DFT results

Compound; Symmetry; Method; Remark; Result
Au3La3Sb4; I-43d; HSE06+SOC; -; "intrinsic S at T = 600 K (DOS scattering model) -634 μV/K; intrinsic S at T = 900 K (DOS scattering model) -428 μV/K"
AsBePSn; I212121; r2SCAN+SOC; The undoped crystal's own electrons and holes change the coefficient by 10 μV/K or more up to 10¹⁸ per cm³ at 900 K, and the second set's often at heavier doping and lower temperature too. Those values hang on the gap, and on giving electrons and holes the same relaxation time. r2SCAN usually makes a gap too narrow. HSE06 gives these bands a gap of 1.33 eV; "intrinsic S at T = 600 K (DOS scattering model) 326 μV/K; intrinsic S at T = 900 K (DOS scattering model) 160 μV/K"
Hf2TiNi2Pd2As4; Pm; HSE06+SOC; -; "intrinsic S at T = 300 K (DOS scattering model) -1 μV/K; intrinsic S at T = 600 K (DOS scattering model) -4 μV/K; intrinsic S at T = 900 K (DOS scattering model) -2 μV/K"
antiperovskite Ba3OSn; Pm-3m; r2SCAN+SOC; The undoped crystal's own electrons and holes change the coefficient by 10 μV/K or more up to 10¹⁹ per cm³ at 300 K, up to 10²⁰ at 600 K and up to 10²⁰ at 900 K, and the second set's often at heavier doping and lower temperature too. Those values hang on the overlap, and on giving electrons and holes the same relaxation time. r2SCAN can close a real gap. HSE06 gives these bands a gap of 0.04 eV; "intrinsic S at T = 300 K (DOS scattering model) 45 μV/K; intrinsic S at T = 600 K (DOS scattering model) 61 μV/K; intrinsic S at T = 900 K (DOS scattering model) 53 μV/K"
Cu3PSSe3; Cm; r2SCAN+SOC; The undoped crystal's own electrons and holes change the coefficient by 10 μV/K or more up to 10¹⁹ per cm³ at 600 K and up to 10²⁰ at 900 K, and the second set's often at heavier doping and lower temperature too. Those values, of which some even have their sign reversed, hang on the gap, and on giving electrons and holes the same relaxation time. r2SCAN usually makes a gap too narrow. HSE06 gives these bands a gap of 1.10 eV; "intrinsic S at T = 300 K (DOS scattering model) -473 μV/K; intrinsic S at T = 600 K (DOS scattering model) -295 μV/K; intrinsic S at T = 900 K (DOS scattering model) -207 μV/K"
IrSSi; P21/c; r2SCAN+SOC; The undoped crystal's own electrons and holes change the coefficient by 10 μV/K or more up to 10¹⁸ per cm³ at 900 K, and the second set's often at heavier doping and lower temperature too. Those values hang on the gap, and on giving electrons and holes the same relaxation time. r2SCAN usually makes a gap too narrow. HSE06 gives these bands a gap of 1.75 eV; "intrinsic S at T = 600 K (DOS scattering model) 805 μV/K; intrinsic S at T = 900 K (DOS scattering model) 461 μV/K"
AuBiK2; Cmcm; r2SCAN+SOC; The undoped crystal's own electrons and holes change the coefficient by 10 μV/K or more up to 10¹⁸ per cm³ at 900 K, and the second set's often at heavier doping and lower temperature too. Those values hang on the gap, and on giving electrons and holes the same relaxation time. r2SCAN usually makes a gap too narrow. HSE06 gives these bands a gap of 1.28 eV; "intrinsic S at T = 600 K (DOS scattering model) -892 μV/K; intrinsic S at T = 900 K (DOS scattering model) -591 μV/K"
Li4P2Sr; R-3m; r2SCAN+SOC; -; intrinsic S at T = 900 K (DOS scattering model) -148 μV/K
B6Ba7O18Pd; R-3; r2SCAN+SOC; The holes are so heavy that they may hop rather than move in bands, which the calculation assumes; intrinsic S at T = 900 K (DOS scattering model) 1134 μV/K
Ta2NiRuSn2; I-42d; HSE06+SOC; -; intrinsic S at T = 900 K (DOS scattering model) -191 μV/K
Ag2BiScSe4; P2/m; HSE06+SOC; -; "intrinsic S at T = 600 K (DOS scattering model) 194 μV/K; intrinsic S at T = 900 K (DOS scattering model) 221 μV/K"
Sb2SeS2; R-3m; r2SCAN+SOC; The undoped crystal's own electrons and holes change the coefficient by 10 μV/K or more up to 10¹⁸ per cm³ at 600 K and up to 10¹⁹ at 900 K, and the second set's often at heavier doping and lower temperature too. Those values, of which some even have their sign reversed, hang on the gap, and on giving electrons and holes the same relaxation time. r2SCAN usually makes a gap too narrow. HSE06 gives these bands a gap of 0.76 eV; "intrinsic S at T = 300 K (DOS scattering model) -897 μV/K; intrinsic S at T = 600 K (DOS scattering model) -464 μV/K; intrinsic S at T = 900 K (DOS scattering model) -312 μV/K"
B2Ir6Sn5; P-62m; r2SCAN+SOC; The undoped crystal's own electrons and holes change the coefficient by 10 μV/K or more up to 10²¹ per cm³ at 300 K, up to 10²¹ at 600 K and up to 10²¹ at 900 K, and the second set's often at heavier doping and lower temperature too. Those values, of which some even have their sign reversed, hang on the overlap, and on giving electrons and holes the same relaxation time. r2SCAN can close a real gap. HSE06 gives these bands no gap; "intrinsic S at T = 300 K (DOS scattering model) -5 μV/K; intrinsic S at T = 600 K (DOS scattering model) -2 μV/K; intrinsic S at T = 900 K (DOS scattering model) 3 μV/K"
AlCuHfS4; Imma; r2SCAN+SOC; The undoped crystal's own electrons and holes change the coefficient by 10 μV/K or more up to 10¹⁹ per cm³ at 600 K and up to 10²⁰ at 900 K, and the second set's often at heavier doping and lower temperature too. Those values, of which some even have their sign reversed, hang on the gap, and on giving electrons and holes the same relaxation time. r2SCAN usually makes a gap too narrow. HSE06 gives these bands a gap of 1.08 eV; "intrinsic S at T = 300 K (DOS scattering model) -623 μV/K; intrinsic S at T = 600 K (DOS scattering model) -328 μV/K; intrinsic S at T = 900 K (DOS scattering model) -225 μV/K"
ThRh2; P63/mmc; HSE06+SOC; -; "intrinsic S at T = 300 K (DOS scattering model) 51 μV/K; intrinsic S at T = 600 K (DOS scattering model) 80 μV/K; intrinsic S at T = 900 K (DOS scattering model) 78 μV/K"
Se3Zr; P21/m; HSE06+SOC; -; "intrinsic S at T = 600 K (DOS scattering model) -209 μV/K; intrinsic S at T = 900 K (DOS scattering model) -206 μV/K"
Bi2Mg2Sr; P-3m1; r2SCAN+SOC; The undoped crystal's own electrons and holes change the coefficient by 10 μV/K or more up to 10¹⁸ per cm³ at 600 K and up to 10¹⁹ at 900 K, and the second set's often at heavier doping and lower temperature too. Those values hang on the gap, and on giving electrons and holes the same relaxation time. r2SCAN usually makes a gap too narrow. HSE06 gives these bands a gap of 0.50 eV; intrinsic S at T = 900 K (DOS scattering model) 185 μV/K
Pd5SiSn; P4/mmm; r2SCAN+SOC; The undoped crystal's own electrons and holes change the coefficient by 10 μV/K or more up to 10²⁰ per cm³ at 300 K, up to 10²¹ at 600 K and up to 10²¹ at 900 K, and the second set's often at heavier doping and lower temperature too. Those values hang on the overlap, and on giving electrons and holes the same relaxation time; "intrinsic S at T = 300 K (DOS scattering model) 8 μV/K; intrinsic S at T = 600 K (DOS scattering model) 12 μV/K; intrinsic S at T = 900 K (DOS scattering model) 14 μV/K"
In2P2Sr; P63/mmc; r2SCAN+SOC; The undoped crystal's own electrons and holes change the coefficient by 10 μV/K or more up to 10¹⁸ per cm³ at 900 K, and the second set's often at heavier doping and lower temperature too. Those values hang on the gap, and on giving electrons and holes the same relaxation time. r2SCAN usually makes a gap too narrow. HSE06 gives these bands a gap of 1.03 eV; intrinsic S at T = 600 K (DOS scattering model) -364 μV/K
CuLaSn; P63/mmc; r2SCAN+SOC; The undoped crystal's own electrons and holes change the coefficient by 10 μV/K or more up to 10²⁰ per cm³ at 300 K, up to 10²¹ at 600 K and up to 10²¹ at 900 K, and the second set's often at heavier doping and lower temperature too. Those values, of which some even have their sign reversed, hang on the overlap, and on giving electrons and holes the same relaxation time. r2SCAN can close a real gap. HSE06 gives these bands no gap; "intrinsic S at T = 300 K (DOS scattering model) 11 μV/K; intrinsic S at T = 600 K (DOS scattering model) 27 μV/K; intrinsic S at T = 900 K (DOS scattering model) 32 μV/K"
HfTi2Pd4As4; Pm; r2SCAN+SOC; The undoped crystal's own electrons and holes change the coefficient by 10 μV/K or more up to 10²⁰ per cm³ at 300 K, up to 10²¹ at 600 K and up to 10²¹ at 900 K, and the second set's often at heavier doping and lower temperature too. Those values, of which some even have their sign reversed, hang on the overlap, and on giving electrons and holes the same relaxation time. r2SCAN can close a real gap. HSE06 gives these bands no gap; "intrinsic S at T = 300 K (DOS scattering model) 27 μV/K; intrinsic S at T = 600 K (DOS scattering model) 39 μV/K; intrinsic S at T = 900 K (DOS scattering model) 48 μV/K"
O2Sc2Te; I4/mmm; r2SCAN+SOC; The undoped crystal's own electrons and holes change the coefficient by 10 μV/K or more up to 10¹⁹ per cm³ at 600 K and up to 10²⁰ at 900 K, and the second set's often at heavier doping and lower temperature too. Those values hang on the gap, and on giving electrons and holes the same relaxation time. r2SCAN usually makes a gap too narrow. HSE06 gives these bands a gap of 0.55 eV; "intrinsic S at T = 300 K (DOS scattering model) 463 μV/K; intrinsic S at T = 600 K (DOS scattering model) 270 μV/K; intrinsic S at T = 900 K (DOS scattering model) 201 μV/K"
C2Cs2Pd; P-3m1; r2SCAN+SOC; -; intrinsic S at T = 900 K (DOS scattering model) -550 μV/K
CuInMgTe3; Cm; HSE06+SOC; -; "intrinsic S at T = 600 K (DOS scattering model) -990 μV/K; intrinsic S at T = 900 K (DOS scattering model) -647 μV/K"